Simulation summary

hexagonal TaW₄MoN₆ (P6̄m2) | MACE-MPA-0 (machine-learned potential) | cell volume V: 120.7 Å³ | number of atoms in the cell: 12 | volume per atom: 10.06 Å³
GaAlP2 (P3m1) | SevenNet-l3i5 (machine-learned potential) | unit-cell volume: 250.2 Å³ | number of formula units Z: 3
orthorhombic sulfur dioxide (Aea2) | rVV10 | unit cell volume: 201.2 Å³ | number of formula units Z: 4
Mg3STe2 (P3m1) | GAM | unit cell volume (Z = 2): 371.9 Å³ | volume per atom: 30.99 Å³
orthorhombic Li₂NiTeO₆ (Fdd2) | r2SCAN+U | unit-cell volume: 820.8 Å³ | number of atoms in the cell: 80 | volume per atom: 10.26 Å³
monoclinic Mg₅Re₂N₈ (Pm) | r²SCAN | cell volume V (Z = 1): 206.4 Å³
C (Fd-3m) | PW91 | unit cell volume (8 atoms): 45.58 Å³
hexagonal PdSn (P6₃/mmc) | GGA-PBEsol | volume of the conventional unit cell (Z = 2): 78.95 Å³
monoclinic ScNi₃Si₂ (C2/m) | r²SCAN | cell volume (36 atoms): 468.0 Å³
tetragonal MgGe₂ (I4/mmm) | MS-B86bl | unit-cell volume (Z = 2): 114.8 Å³
Na2NbPdAs2 (Pccm) | r²SCAN | unit cell volume (12 atoms): 247.9 Å³
TaGe (Fm-3m) | GGA-PBE | unit cell volume: 145.3 Å³ | number of formula units Z: 4
monoclinic Ce₂Co₂Ge₂C (C2/m) | r²SCAN | unit cell volume (14 atoms): 242.2 Å³
cubic Pr₆Pd₁₃Cd₄ (Im3̄m) | r²SCAN | cell volume V (Z = 2): 951.7 Å³
SrAlSiH (P3m1) | optB88-vdW | volume of the conventional unit cell (Z = 1): 76.36 Å³
orthorhombic Au₂SiP₂ (Cmcm) | GGA-PBE | unit cell volume: 400.4 Å³ | number of atoms in the cell: 20 | volume per atom: 20.02 Å³